Calculated properties

[r2SCAN meta-GGA] Ag2ZnGa2S5 (Cm, #8), -1.5% (001) biaxial strain: longest distance from Ag to its first shell of neighbours = 2.553 Å, strain normal to the (001) plane = 1.746 %